First-principles data

r2SCAN+rVV10 gives a (100)-oriented Fe₂Al surface [I4/mmm, #139] (4.3 Å film) a magnetic moment of 1.90 μB per atom.
r²SCAN predicts that Ta₃V₂Ru [P4/mmm, #123] has a magnetic moment of 0.00 μB per atom.
r2SCAN+SOC gives Cu3PS4 [Pmn21] (remark: The undoped crystal's own electrons and holes change the coefficient by 10 μV/K or more up to 10¹⁸ per cm³ at 900 K, and the second set's often at heavier doping and lower temperature too. Those values hang on the gap, and on giving electrons and holes the same relaxation time. r2SCAN usually makes a gap too narrow. HSE06 gives these bands a gap of 2.24 eV) a undoped Seebeck coefficient (a, 900 K) of -443 μV/K, a undoped Seebeck coefficient (b, 900 K) of 493 μV/K and a undoped Seebeck coefficient (c, 900 K) of 35 μV/K.
HSE06 predicts that PbCdS2 [R-3m] has a calculated smallest direct gap of 1.763 eV.
r²SCAN predicts that Mn₅Ge₃ [P6₃/mcm, #193] has a mean linear thermal expansion (100 K) of 11.8 ppm/K, a mean linear thermal expansion (200 K) of 17.2 ppm/K, a mean linear thermal expansion (300 K) of 18.7 ppm/K, a mean linear thermal expansion (400 K) of 19.4 ppm/K and a mean linear thermal expansion (500 K) of 19.7 ppm/K.
r²SCAN predicts that TiWAlC [P3̄m1, #164] has a resistivity from phonons at 300 K (in the basal plane) of 14.27 μΩ cm, a resistivity from phonons at 300 K (along c) of 209.7 μΩ cm, an electron-phonon coupling constant λ of 0.330 and an electrons' mean free path at 300 K of 9.361 nm.
r2SCAN with HSE06 band edges gives a hydrogen interstitial (Hᵢ) in chernovite (yttrium arsenate) (in the growth that favours it most) a formation energy with Fermi level in mid gap of 0.90 eV.
BEEF-vdW predicts that chromium tetraphosphide [C2/c, #15] has a volume of 15.2 Å³ per atom.